Calculated properties

Calculations on CuCdAlS3 in Cm with HSE yield a hole Fermi surface complexity factor (HSE06) of 6.5, a m_h* in the lightest direction (HSE06) of 0.33 m₀, a largest principal hole effective mass (HSE06) of 32.63 m₀, a minimum same-k energy spacing between the topmost valence band and the next near the valence band maximum in HSE06 of 0.36 eV, an assured N_v*K* for holes (HSE06) of 4.3 and an assured DOS mass m_d* for holes from HSE06 of 1.99 m₀.
With HSE, we obtain for Mg2ZnBeTe4 in No. 82 a hole Fermi surface complexity factor (HSE06) of 1.8, a m_h* in the lightest direction (HSE06) of 0.62 m₀, a largest principal hole effective mass (HSE06) of 0.64 m₀, a minimum same-k energy spacing between the topmost valence band and the next near the valence band maximum in HSE06 of 0.01 eV, an assured N_v*K* for holes (HSE06) of 1.8 and an assured DOS mass m_d* for holes from HSE06 of 0.94 m₀.